compound	space group	functional	remark	result	lab value
As4Ga2PSb3	Imm2	r²SCAN	-	density 5.092 g/cm³; mean distance to the nearest neighbour 2.570 Å; lattice constant a 3.969 Å; lattice constant b 3.999 Å; lattice constant c 34.33 Å; mean distance from the Sb site to its 4 nearest neighbours 2.774 Å	-
BBi	R-3m	r²SCAN+rVV10	-	density 8.19 g/cm³; energy above competing phases 147 meV/atom; cohesive energy 4.28 eV/atom; states at Fermi level 0.08 per eV per atom	-
Ag5Ba2LaO6	C2/m	r²SCAN	-	density 7.30 g/cm³	-
C4Y8Zn	C2/m	r²SCAN	-	density 4.80 g/cm³	-
GaHf3Mn2N	Fd-3m	PBEsol	-	density 12.07 g/cm³; energy above competing phases 62 meV/atom; states at Fermi level 0.83 per eV per atom	-
Ru2Si2Yb	I4/mmm	r²SCAN	-	density 8.66 g/cm³	-
Ag3SiTe4	I-42m	r²SCAN+rVV10	-	density 5.97 g/cm³; energy above competing phases 30 meV/atom; cohesive energy 3.09 eV/atom; states at Fermi level 0.74 per eV per atom	-
chalcopyrite AgInTe2	-	r²SCAN+rVV10	-	density 5.93 g/cm³; energy above competing phases -20 meV/atom; cohesive energy 3.03 eV/atom	density 6.08 g/cm³ (chalcopyrite), cohesive energy 2.68 eV per atom (heat of atomization)
amorphous germanium-selenium (9 at.% Ge and 91 at.% Se)	-	r²SCAN+rVV10	a learned potential made the glass	density 4.17 g/cm³	-
CuGe3	Cmce	r²SCAN	-	density 6.92 g/cm³; energy above competing phases 319 meV/atom; cohesive energy 3.56 eV/atom; states at Fermi level 0.38 per eV per atom	-
As5Cr3HfSc	R3m	r²SCAN	-	density 6.91 g/cm³; energy above competing phases 6 meV/atom; cohesive energy 4.31 eV/atom; states at Fermi level 0.26 per eV per atom	-
CoFe2Ni	P2/m	r²SCAN	-	density 8.32 g/cm³; energy above competing phases 46 meV/atom; cohesive energy 4.80 eV/atom; states at Fermi level 0.42 per eV per atom	-